Computed values

Task: estimate the SevenNet-l3i5 (machine-learned potential) result for Cs2TeI4 in I4/mmm, #139.
Answer: cell volume per atom 55.5 Å3/atom

Task: estimate the HSE06+D3 result for C5H4N2O3Te2 in P-1, #2 (at 2 GPa).
Answer: cell volume per atom 12.1 Å3/atom

Task: estimate the DFT (r2SCAN) result for CaIr5Si3 in P63/m, #176.
Answer: cell volume per atom 15.1 Å3/atom

Q: What does r²SCAN+U+rVV10 give for FrMnBr3 in P63/mmc, #194?
A: The cell volume per atom is 32.9 Å3/atom.

Task: estimate the DFT (r2SCAN) result for AgCuAlGaSe2Te2 in C2, #5.
Answer: cell volume per atom 26.0 Å3/atom

Q: What does DFT (r2SCAN) give for Li10Ba5Ge4SiO20 in I-4?
A: The cell volume per atom is 12.9 Å3/atom.

Task: estimate the HSE06+D3 result for BaAgCdGaPo4 in I-4, #82.
Answer: cell volume per atom 32.9 Å3/atom

Task: estimate the DFT (r2SCAN) result for YMgRh2 in P4/mmm, #123.
Answer: cell volume per atom 17.3 Å3/atom

Task: estimate the r²SCAN+rVV10 result for Sr3AlN3 in Cmce, #64.
Answer: cell volume per atom 16.5 Å3/atom

Q: What does r²SCAN+rVV10 give for Ba3OS2 in P-3m1, #164?
A: The cell volume per atom is 28.2 Å3/atom.

Task: estimate the hybrid DFT (HSE06) result for Ga3AlP2As2 in Cm, #8.
Answer: cell volume per atom 21.6 Å3/atom

Task: estimate the DFT (r2SCAN) result for ScRh2Ge in P4/mmm, #123.
Answer: cell volume per atom 15.0 Å3/atom